Calculated properties

Ru$_7$B$_3$ (P6$_3$mc) by r²SCAN → imaginary part of the interband dielectric function at 3 eV 20, imaginary part of the interband dielectric function at 5 eV 11
RuWO5 (C2/c) by PBEsol → lowest ω$_{opt}$(Γ) (< 0 if imaginary) -153.3 cm^-1
Y2Au2Ga3 (C2/m) by r²SCAN → L* value 79, a* coordinate in CIELAB color space -1, CIE 1976 b* coordinate 4, CIELAB chroma C* 4
ordered Sn$_{1.5}$Si$_{0.5}$Pb$_3$ (R3m) by HISS → density of states N(E) averaged over approximately E$_F$ ± 0.2 eV 0.138 states/eV per atom
bixbyite-type thulium sesquisulfide by r²SCAN → one-dimensional r.m.s. amplitude of vibration of thulium atoms at 0 K 0.034 Å, one-dimensional r.m.s. amplitude of vibration of sulfur atoms at 0 K 0.050 Å
K3Nb3O6(BO3)2 (P-62m) by r²SCAN → O 2p PDOS per atom integrated over occupied states 4.9, occupied O 2p band center relative to the valence band maximum -2.36 eV
ScPd$_7$As$_2$ (I4/mmm), H$_{\mathrm{i}}$ by r²SCAN → H–host binding energy for a single guest atom -0.27 eV, change in cell volume induced by one extra hydrogen atom 2.8 Å³, change in total magnetic moment of the cell on adding one H atom 0.00 μB
Y$_2$CSe(0001) slab (R-3m), terminated by half a plane of Se over Y by r²SCAN → γ$_{surf}$ 1.4 J m⁻²
Ba$_2$InZrSe$_5$ (Cmc2$_1$) by r²SCAN+rVV10 → net magnetization 0.0 Bohr magnetons per atom
Mn$_2$CrTe$_4$ (Imma) by r²SCAN+rVV10 → formation enthalpy -0.4 eV atom⁻¹
Cs$_2$CaCd$_2$Te$_4$ (C2/m) by B1WC → theoretical energy band gap 2.3 eV
Ta2PtPd (Cmmm) by r²SCAN → lattice constant a 5.614 Å, b lattice parameter 8.195 Å, lattice constant c 2.797 Å, volumetric mass density 17.12 g/cc, mean nearest-neighbor separation 2.797 Å, minimum distance from Pt to its nearest neighbors 2.797 Å
cesium chromium trichloride (C2/c), 300 K by r²SCAN+U+rVV10 → median mean free path of heat-carrying phonons 6.3 nm, median v$_g$ (heat carriers) 1.8 km/s, median relaxation time τ of the heat carriers 3.6 ps
RhGa$_4$Al (I4/mcm) by r²SCAN → critical temperature for superconductivity with Coulomb parameter μ* = 0.10 7.8 K, critical temperature for superconductivity with Coulomb parameter μ* = 0.16 4.7 K
TlAg$_3$MnSe$_4$ (P-43m) by HSE06 → theoretical bandgap E$_g$ for a single spin orientation 2.97 eV
BaBiO(BO$_3$) (Pnma), conduction electrons by HSE06 with spin–orbit coupling → 600 K Seebeck coefficient when doped to 1e+18 carriers per cubic centimeter -727 uV/K, 600 K Seebeck coefficient when doped to 1e+19 carriers per cubic centimeter -530 uV/K, 600 K Seebeck coefficient when doped to 1e+20 carriers per cubic centimeter -335 uV/K, 600 K Seebeck coefficient when doped to 1e+21 carriers per cubic centimeter -157 uV/K
YPdPt$_4$ (F-43m) by r²SCAN → formation enthalpy -0.8 eV atom⁻¹
MnTa$_{15}$O$_{41}$ (C2) by r²SCAN (remark: the magnetic order is undecided) → net magnetization 0.0 Bohr magnetons per atom
K$_3$Ag$_3$As$_2$ (R-3m), V$_{\mathrm{Ag}}$, optimal growth conditions for forming the defect by r²SCAN+rVV10 with HSE06 band edges → formation energy in the +2 charge state with the Fermi level at the valence band maximum 0.95 eV, formation energy in the +1 charge state with the Fermi level at the valence band maximum 0.68 eV, formation energy in the 0 charge state with the Fermi level at the valence band maximum 1.16 eV, formation energy in the -1 charge state with the Fermi level at the valence band maximum 1.94 eV
Ta$_2$MoCoIr$_2$Si$_3$ (Amm2) by LDA → density of states N(E) averaged over approximately E$_F$ ± 0.2 eV 0.824 states/eV per atom
C$_4$H$_8$BF$_4$LiO (P2$_1$/c) by r²SCAN+rVV10 → magnitude of C$_Q$(B) 0.496 MHz, highest ν$_{NQR}$(B) 0.250 MHz, principal component of the electric field gradient at the oxygen site -18.9 ×10²¹ V/m², EFG asymmetry parameter η at the O site 0.89, magnitude of C$_Q$(O) 11.7 MHz, highest ν$_{NQR}$(O) 3.14 MHz
C$_{34}$H$_{20}$F$_4$O$_2$ (P-1), P = 3 GPa by mBEEF (remark: doubtful) → hole effective mass (harmonic mean over directions) 1.429 m0
Sc$_2$NH (P3m1) by PBEsol → mean atomic volume 12 Å^3/atom
Mg$_2$MoPt$_9$ (P4/mmm) by r²SCAN → C11 335 GPa, C12 173 GPa, C13 177 GPa, C33 323 GPa, C44 118 GPa, C66 120 GPa